Calculated properties

hcp Cu (space group P63/mmc) by EAM (force field) → cell volume (2 atoms) 23.55 Å³
S<sub>3</sub>Se<sub>5</sub>Sn<sub>8</sub> (space group C2/m, monoclinic) by r2SCAN → cell volume 837.4 Å³, number of formula units Z 2
Zn3BeAl8O16 (space group P63mc) by r2SCAN → cell volume 512.4 Å³, number of atoms in the cell 56
Fe (iron) (space group Fm-3m, cubic) by PET-OMat-S (machine-learned potential) → cell volume (4 atoms) 41.30 Å³, volume per atom 10.32 Å³
Al<sub>5</sub>InSb<sub>6</sub> (space group P3m1, trigonal) by r2SCAN → cell volume 364.4 Å³, number of atoms in the cell 12
Heusler MnPd2Ge (space group Fm-3m) by optPBE-vdW → cell volume (16 atoms) 243.5 Å³, volume per atom 15.22 Å³
Al<sub>4</sub>HfTa (space group F-43m, cubic) by MS-B86bl → cell volume 394.7 Å³, number of formula units Z 4
Hf<sub>3</sub>N<sub>4</sub>Zr<sub>3</sub> (space group Cm, monoclinic) by PET-OMat-S (machine-learned potential) → cell volume 287.1 Å³, number of formula units Z 2
K<sub>2</sub>TiCl<sub>6</sub> (potassium hexachlorotitanate) (space group P-3m1, trigonal) by PBEsol → cell volume 229.4 Å³, number of atoms in the cell 9, volume per atom 25.49 Å³
Co<sub>3</sub>Lu (space group R-3m, rhombohedral) by PET-OMATPES (a learned potential that was trained on r²SCAN), at its own relaxed structure and not DFT's → cell volume (hexagonal axes, 36 atoms) 499.7 Å³, volume per atom 13.88 Å³
eta-carbide CNi<sub>3</sub>W<sub>3</sub> by r²SCAN+rVV10 → cell volume 1324 Å³, number of formula units Z 16
F<sub>6</sub>HSnTl (space group P1, triclinic) by r2SCAN → cell volume 142.4 Å³, number of atoms in the cell 9
InAlP2 (space group Pmc21) by r2SCAN → cell volume 367.5 Å³, number of formula units Z 4
CoGe<sub>2</sub>Ni<sub>2</sub>PtSi<sub>2</sub> (space group Pm, monoclinic) by rSCAN → cell volume 106.3 Å³, number of atoms in the cell 8
Ni<sub>5</sub>PTl (space group P4/mmm, tetragonal) by r²SCAN+rVV10 → cell volume 86.06 Å³, number of formula units Z 1, volume per atom 12.29 Å³
Ni5CdP3 (space group Cmcm) by r2SCAN → cell volume (Z = 4) 465.8 Å³
Al<sub>4</sub>CuIr<sub>2</sub>Pt (space group C222, orthorhombic) by vdW-DF3-opt1 → cell volume (16 atoms) 220.3 Å³, volume per atom 13.77 Å³
Sn (tin) (space group Pm-3m, cubic) by optB86b-vdW → cell volume 28.68 Å³, number of atoms in the cell 1
Na3SnBi2 (space group C2/m) by r²SCAN+rVV10 → cell volume 662.6 Å³, number of formula units Z 4
HfN<sub>2</sub>Ti<sub>3</sub> (space group Amm2, orthorhombic) by PBEsol → cell volume 153.6 Å³, number of formula units Z 2, volume per atom 12.80 Å³
Sn3In2Se3Te3 (space group C2/m) by r2SCAN → cell volume 645.6 Å³, number of atoms in the cell 22, volume per atom 29.34 Å³
Ta2NbIr (space group P4/mmm) by vdW-DF-cx → cell volume (Z = 1) 66.51 Å³
ZnSe (zinc selenide) by PBE+U → cell volume (Z = 4) 189.5 Å³
1T-RhTe2 (space group P-3m1) by PBE → cell volume (3 atoms) 78.52 Å³, volume per atom 26.17 Å³